formula	space group	theory	remark	highest phonon wavenumber at q = 0 (without LO–TO splitting) [cm-1]
tetragonal Pt2ErSi2	P4/nmm	r²SCAN	without LO-TO splitting	407